First-principles data

B2 ScAl [Pm-3m, no. 221], Al 2p core level, reference: aluminium, in space group 225 by DFT-r2SCAN => binding energy from the Fermi level 72.27 eV, binding energy shift -0.43 eV, initial state part of the shift -0.44 eV, screening part of the shift 0.02 eV
ScGe2 [Cmcm, no. 63], Sc 2p3/2 core level by DFT-HSE06 => binding energy from the Fermi level 398.24 eV
Li2Hg8In3 [Cmmm], In 3d core level, reference: indium, in space group 139 by DFT-r2SCAN => binding energy from the Fermi level 443.98 eV, binding energy shift 0.08 eV, initial state part of the shift 0.07 eV, screening part of the shift 0.01 eV
Ta4C3N [Pm-3m], N 1s core level, reference: TiN, in space group 225 by DFT-r2SCAN => binding energy from the Fermi level 398.06 eV, binding energy shift 0.89 eV, initial state part of the shift 0.97 eV, screening part of the shift -0.08 eV